Calculated properties

Formula & Space group & Case & observed & Theory & Result \\
\hline
HfZrMoS$_6$ & P$\bar{3}$1m & - & - & PBEsol+DMFT & Sommerfeld coefficient 12.087 mJ/(mol K²) \\
ZrPbTe & P4/nmm & - & - & DFT (PBEsol) & min. optical phonon freq. at Γ (imag. as negative) 59.62 cm⁻¹; average linear thermal expansion coefficient at 300 K 11.60 ppm/°C; in-plane (⊥ c) coefficient of linear thermal expansion at 300 K 12.79 ppm/°C; CTE ∥ c at 300 K 9.213 ppm/°C; macroscopic Grüneisen parameter at 300 K 1.821; isobaric heat capacity C$_p$ at T = 300 K 74.85 J/(mol K) \\
Pd5Pt2Zn2 & Cc & - & - & r2SCAN meta-GGA & E above hull 45 meV per atom; cohesive energy per atom 4.16 eV atom⁻¹; density of states at the Fermi level 1.00 per eV per atom; bare linear specific-heat coefficient γ$_b$ 21.15 mJ/(mol K²); ρ 13.22 g/cm³; E$_{form}$ (SOC) -0.290 eV atom⁻¹ \\
chi-WCo$_3$ & - & (10$\bar{1}$0) biaxial strain, ε = -0.8% & - & PBEsol+DMFT & Sommerfeld coefficient 17.304 mJ/(mol K²) \\
Pd$_5$Ag$_2$Sb & I4/mmm & - & - & PBEsol, harmonic & edge ratio ν$_{high}$/ν$_{low}$ of the lowest-frequency vibrational band gap calculated with PBEsol (1 if no gap opens) 1; ZPE (PBEsol) 24.1 meV per atom; vibrational entropy at 298 K (PBEsol) 312.0 J/(mol K) \\
VSnS$_4$ & C2/m & - & - & PBEsol+DMFT & Sommerfeld coefficient 17.484 mJ/(mol K²) \\
L21 ZrCu$_2$In & - & 6 GPa & - & DFT (PBEsol) & min. optical phonon freq. at Γ (imag. as negative) 148.4 cm⁻¹; average linear thermal expansion coefficient at 300 K 9.897 ppm/°C; macroscopic Grüneisen parameter at 300 K 1.829; isobaric heat capacity C$_p$ at T = 300 K 97.60 J/(mol K); S(298.15 K) 142.12 J/(mol K) \\
HfCr$_2$ & Cmcm & - & HfCr2 (C14, P63/mmc): density 10.2 g/cm³ & r2SCAN meta-GGA & E above hull 99 meV per atom; cohesive energy per atom 4.35 eV atom⁻¹; density of states at the Fermi level 0.62 per eV per atom; bare linear specific-heat coefficient γ$_b$ 4.35 mJ/(mol K²); ρ 9.92 g/cm³; E$_{form}$ (SOC) 0.095 eV atom⁻¹ \\
Sc6RhAu5 & Cmmm & - & - & r2SCAN meta-GGA & E above hull 24 meV per atom; cohesive energy per atom 4.77 eV atom⁻¹; density of states at the Fermi level 0.60 per eV per atom; bare linear specific-heat coefficient γ$_b$ 16.8 mJ/(mol K²); ρ 9.91 g/cm³; E$_{form}$ (SOC) -0.904 eV atom⁻¹ \\
Sr3PdAg2 & Pnma & - & - & r2SCAN meta-GGA & E above hull 20 meV per atom; cohesive energy per atom 2.92 eV atom⁻¹; density of states at the Fermi level 0.48 per eV per atom; bare linear specific-heat coefficient γ$_b$ 6.84 mJ/(mol K²); ρ 5.23 g/cm³ \\
Ca$_6$In$_2$NF & Fm$\bar{3}$m & - & - & r2SCAN meta-GGA & E above hull 0.0 meV per atom; cohesive energy per atom 3.52 eV atom⁻¹; density of states at the Fermi level 0.64 per eV per atom; bare linear specific-heat coefficient γ$_b$ 15.2 mJ/(mol K²); ρ 3.46 g/cm³ \\
MnPd2Au5 & Pbam & - & - & r2SCAN meta-GGA & E above hull 0.0 meV per atom; cohesive energy per atom 3.80 eV atom⁻¹; density of states at the Fermi level 0.26 per eV per atom; bare linear specific-heat coefficient γ$_b$ 4.88 mJ/(mol K²); ρ 15.71 g/cm³; E$_{form}$ (SOC) -0.239 eV atom⁻¹ \\